When strontium zirconium titanium oxide (Sr2ZrTiO6) (Fm-3m, no. 225) is calculated with PBEsol, the cell volume is 516.6 Å³ and the number of formula units Z is 4. We ran r2SCAN on CsRbIn2O2 (P1) and found that its unit-cell volume is 160.5 Å³ and its number of atoms in the cell is 6. We ran r2SCAN+U+rVV10 on strontium silver oxide (Sr2Ag2O5) (Pna21, no. 33) and found that its unit-cell volume is 556.6 Å³ and its number of formula units Z is 4. When Y4Hf2TiSnO14 (C2/m) is calculated with r2SCAN, the cell volume is 554.2 Å³ and the number of atoms in the cell is 44. We ran PBEsol on PtPb3Se3Te (P4/mmm, no. 123) and found that its unit-cell volume is 209.1 Å³, its number of atoms in the cell is 8 and its volume per atom is 26.14 Å³. We ran rev-vdW-DF2 on Sn3PtSSe7 (Cm, no. 8) and found that its conventional cell volume (24 atoms) is 602.9 Å³. When iron gallium silicide (Fe2GaSi) (P4/mmm, no. 123) is calculated with r2SCAN, the unit cell volume (Z = 1) is 43.48 Å³. We ran GAM on Ti2NbFe2Pd (I4/mmm) and found that its cell volume (Z = 4) is 341.6 Å³. When tantalum titanium vanadium nitride (Ta2TiV2N5) (P3m1, no. 156) is calculated with PBEsol, the unit-cell volume (10 atoms) is 95.52 Å³. We ran r2SCAN+rVV10 on AlP3O6N2 (C2) and found that its volume of the conventional unit cell (24 atoms) is 301.4 Å³. We ran PBEsol on NiPt2Rh intermetallic (P4/mmm, no. 123) and found that its volume of the unit cell is 54.43 Å³, its number of atoms in the cell is 4 and its volume per atom is 13.61 Å³. When platinum beryllium silicide (Pt2BeSi) (Fm-3m, no. 225) is calculated with PBEsol, the unit cell volume is 203.4 Å³ and the number of atoms in the cell is 16. We ran rigid-ion Morse (force field) on Ca3GeO5 (P-43m, no. 215) and found that its volume of the conventional unit cell (9 atoms) is 133.5 Å³ and its volume per atom is 14.83 Å³. We ran r2SCAN+D3 on CsCl-type LaAg (Pm-3m) and found that its cell volume (2 atoms) is 54.30 Å³. We ran PET-OMat-S+D3(BJ) (machine-learned potential) on GaBAs2 (P3m1, no. 156) and found that its unit cell volume is 72.21 Å³, its number of atoms in the cell is 4 and its volume per atom is 18.05 Å³. We ran HSE06 on Ag3Al2Si3BO12 (C2, no. 5) and found that its cell volume is 537.6 Å³ and its number of formula units Z is 2. When lithium titanium oxide (Li8TiO6) (R-3, no. 148) is calculated with rigid-ion Morse (force field), the unit-cell volume (hexagonal axes, Z = 3) is 384.7 Å³. When barium actinium silver selenide (Ba2AcAg5Se6) (C2/m, no. 12) is calculated with r2SCAN+rVV10, the cell volume is 740.9 Å³, the number of atoms in the cell is 28 and the volume per atom is 26.46 Å³. When Th10Sn7 (P-31m) is calculated with PBE, the unit-cell volume (17 atoms) is 523.3 Å³ and the volume per atom is 30.78 Å³. When CsCl-type CsBr (Pm-3m) is calculated with PET-OMAD-S (machine-learned potential), the unit-cell volume (Z = 1) is 76.11 Å³ and the volume per atom is 38.06 Å³. When sodium cadmium lead antimonide (NaCdPbSb) (F-43m, no. 216) is calculated with LDA, the volume of the conventional unit cell (Z = 4) is 416.6 Å³. We ran r2SCAN+rVV10 on CuAlTeS (I212121) and found that its volume of the conventional unit cell (Z = 4) is 357.4 Å³ and its volume per atom is 22.34 Å³. We ran MACE-MPA-0 (machine-learned potential) on GeTiO4 (P-6m2, no. 187) and found that its conventional cell volume (12 atoms) is 276.7 Å³ and its volume per atom is 23.06 Å³. We ran PET-MAD-S 1.6 (machine-learned potential) on layered perovskite K2MgF4 and found that its volume of the unit cell is 205.3 Å³ and its number of atoms in the cell is 14.